First-principles data

When a Ta_Bi center in Ta3Bi7O18 (P1) (crystallographic site 1a located at 0.62, 0.8, 0.62) is calculated with r²SCAN with HSE06 band edges (remark: further charges may be stable), the (+2/0) defect level above the top of the valence band is 3.04 eV and the (+2/0) defect level below the bottom of the conduction band is 0.62 eV.

We ran DFT-HSE06 on As vacancy in CdAlAsSe (R3m) (remark: further charges may be stable) and found that its (−1/−2) defect level above the top of the valence band is 1.82 eV and its (−1/−2) defect level below the bottom of the conduction band is 0.19 eV.

We ran r²SCAN+rVV10 with HSE06 band edges on a Zr_Tb center in Tb2BaS4 (Pnma) (direct coordinates 0.08 0.25 0.9, Wyckoff symbol 4c) (remark: further charges may be stable; 4f levels left out) and found that its (+1/0) defect level above the top of the valence band is 2.28 eV and its (+1/0) defect level below the bottom of the conduction band is 0.30 eV.

When N on O's site in BaZn3Sn4O12 (Im-3) is calculated with r²SCAN with HSE06 band edges, the (0/−1) defect level above the top of the valence band is 2.14 eV and the (0/−1) defect level below the bottom of the conduction band is 0.82 eV.

We ran DFT-HSE06 on a Cl_S center in TiBa3S5 (I4/mcm) (direct coordinates 0 0 0, Wyckoff symbol 4c) and found that its (+1/0) defect level above the top of the valence band is 2.11 eV and its (+1/0) defect level below the bottom of the conduction band is 0.10 eV.

When a V_H center in C16H17N3O4 (P-1) (Wyckoff position 2i (0.19, 0.44, 0.7)) is calculated with DFT-HSE06, the (0/−1) defect level above the top of the valence band is 1.76 eV and the (0/−1) defect level below the bottom of the conduction band is 0.83 eV.

We ran r²SCAN with HSE06 band edges on B on O's site in HfO2 (Pca21) (site 4a at 0.13 0.43 0.36) (remark: further charges may be stable) and found that its (0/−1) defect level above the top of the valence band is 4.18 eV, its (0/−1) defect level below the bottom of the conduction band is 1.90 eV, its (−1/−3) defect level above the top of the valence band is 4.45 eV and its (−1/−3) defect level below the bottom of the conduction band is 1.63 eV.

When an In_Zn center in zinc telluride (ZnTe) (P6_3mc) (2b site (1/3, 2/3, 0.75)) is calculated with DFT-HSE06, the (+1/−1) defect level above the top of the valence band is 1.83 eV and the (+1/−1) defect level below the bottom of the conduction band is 0.50 eV.

When the S_O-Hf_Ga associate in monoclinic gallium(III) oxide is calculated with DFT-HSE06, the (+3/+1) defect level above the top of the valence band is 1.29 eV and the (+3/+1) defect level below the bottom of the conduction band is 2.89 eV.

We ran DFT-HSE06 on an As_S center in AlAgP2S6 (Fdd2) (16b site (0.01, 0.28, 0.84)) and found that its (+1/0) defect level above the top of the valence band is 0.48 eV, its (+1/0) defect level below the bottom of the conduction band is 2.68 eV, its (0/−1) defect level above the top of the valence band is 1.49 eV and its (0/−1) defect level below the bottom of the conduction band is 1.67 eV.

When a V_Al center in ordered In0.2Al0.8Sb (Imm2) (4d position, fractional coordinates 0, 0.4, 1.0) is calculated with r²SCAN+rVV10 with HSE06 band edges (remark: further charges may be stable), the (+1/−1) defect level above the top of the valence band is 0.57 eV, the (+1/−1) defect level below the bottom of the conduction band is 1.03 eV, the (−1/−2) defect level above the top of the valence band is 0.65 eV, the (−1/−2) defect level below the bottom of the conduction band is 0.96 eV, the (−2/−3) defect level above the top of the valence band is 0.69 eV and the (−2/−3) defect level below the bottom of the conduction band is 0.91 eV.

We ran DFT-HSE06 on F on O's site in BaCa2Si3O9 (P-1) (site 2i at 0.4 0.11 0.23) and found that its (+1/−1) defect level above the top of the valence band is 4.89 eV and its (+1/−1) defect level below the bottom of the conduction band is 1.62 eV.